Simulation summary

compound, space group, method, remark, total spin moment [μB per formula unit]
tondiite (Cu3Mg(OH)6Cl2), -, r2SCAN+rVV10, the magnetic order is undecided, 1.00
V3CrSe8, R-3m, vdW-DF-C09, -, 4.72
Sc2Cu3, I4/mmm, DFT (r2SCAN), -, 0.00
Li2ReBr6, P-31m, DFT-LDA, not the ground state, 3.00
Rb6OSe2, P-3m1, r2SCAN+rVV10, -, 0.00
LiNbRhGa, F-43m, DFT (r2SCAN), -, 0.00
Sc4AlN5, P6_3/mmc, DFT (r2SCAN), -, 0.00
Cu3Au3Ge, R-3m, DFT (r2SCAN), -, 0.00
mu-Mo6Fe7, -, DFT (PBE), -, 2.21
Li4MnH6, Im-3m, DFT (r2SCAN), -, 0.00
RbK3Li12Si4O16, I4/m, DFT (r2SCAN), -, 0.00
ZnCuSn2O6, R3, DFT-LDA, another spin order may be lower, 1.00
TlNiGaF6, P312, DFT-LDA, another spin order may be lower, 2.00
CeVO4F, C2/m, r2SCAN+U, -, 0.00
ZnPtF6, R-3, DFT (r2SCAN), -, 0.00
Rb2OsBr2Cl4, Fmmm, r2SCAN+rVV10, -, 0.00
Co2Ir, Cmcm, DFT (r2SCAN), -, 4.57
Sr3AgZn, P2_1/m, DFT (r2SCAN), -, 0.00
α-bismuth tantalate, -, r2SCANh, -, 0.00
BaRu2Sb2, I4/mmm, DFT (PBE), -, 0.00
CoFe4In3O12, P6_3/mmc, r2SCAN+U, the magnetic order is undecided, 0.00
Y2Ni12P7, P-6, DFT (PBE), -, 0.00
tantalum monohydride, P4_2/mmc, DFT (r2SCAN), -, 0.00
Mn3NiAl4, Pmmm, SCAN+rVV10, other calculations of this phase find no net moment, 9.52